r2SCAN predicts that TiZnAc2O6 (P4mm, no. 99) has an electron effective mass mn* (density of states) of 11 m₀, a 300 K effective density of conduction-band states NC of 8.7e+20 cm^-3, an energy of the next conduction band above the lowest one of 0.00 eV, an effective mass (holes) of 1.1 m₀, a valence-band density-of-states effective mass of 1.6 m₀ and an effective valence band density of states (300 K) of 5.3e+19 cm^-3.
r2SCAN gives In4Zn2Y3 (C2/m, no. 12) a Fermi-level density of states of 0.48 per eV per atom.
r2SCAN predicts that VMn2Ge (Fm-3m, no. 225) has a Mn 3d contribution to N(EF) in states per eV per Mn atom of 0.21, a V 3d contribution to N(EF) in states per eV per V atom of 0.35, a Ge 4s contribution to N(EF) in states per eV per Ge atom of 0.012 and a Ge 4p contribution to N(EF) in states per eV per Ge atom of 0.091.
r2SCAN predicts that IrGdSi (Pnma, no. 62) has a Gd 5d contribution to N(EF) in states per eV per Gd atom of 0.37, a Gd 4f contribution to N(EF) in states per eV per Gd atom of 0.022, an Ir 5d contribution to N(EF) in states per eV per Ir atom of 0.29 and a Si 3p contribution to N(EF) in states per eV per Si atom of 0.20.
r2SCAN gives Y5Cu4Ga (P4/mmm) (at 1 GPa) a unit-cell edge length a of 3.468 Å, a unit-cell parameter c of 17.38 Å, a theoretical density of 6.103 g/cm^3, a mean nearest-neighbour (NN) spacing of 2.996 Å, a smallest first-neighbour distance of yttrium of 2.985 Å and a distance from yttrium to the furthest atom in its first coordination sphere of 3.663 Å.
r2SCAN+SOC gives positive charge carriers (holes) in chalcopyrite SnCdAs2 (remark: The undoped crystal's own electrons and holes change the coefficient by 10 μV/K or more up to 10¹⁹ per cm³ at 300 K, up to 10¹⁹ at 600 K and up to 10²⁰ at 900 K, and the second set's often at heavier doping and lower temperature too. Those values, of which some even have their sign reversed, hang on the gap, and on giving electrons and holes the same relaxation time. r2SCAN usually makes a gap too narrow. HSE06 gives these bands a gap of 0.25 eV) a maximum power factor divided by relaxation time at 300 K of 8.1 ×10¹⁰ W/(m K² s), a maximum power factor divided by relaxation time at 600 K of 29 ×10¹⁰ W/(m K² s) and a maximum power factor divided by relaxation time at 900 K of 54 ×10¹⁰ W/(m K² s).
PET-MAD-S 1.6 (machine-learned potential) predicts that AgAl2BaGe (I4mm, no. 107) has a wavenumber of the lowest-lying optical phonon at the Brillouin zone centre (negative if imaginary) of 97.03 cm⁻¹.
r2SCAN gives SnGa3Co4 (R-3m, no. 166) a Co 3d PDOS per atom integrated over occupied states of 8.0, a Co 3d-band center vs. EF (occupied states) of -1.88 eV, a Ga 4s PDOS per atom integrated over occupied states of 1.1, a Ga 4s-band center vs. EF (occupied states) of -7.73 eV, a Ga 4p PDOS per atom integrated over occupied states of 2.4 and a Ga 4p-band center vs. EF (occupied states) of -4.64 eV.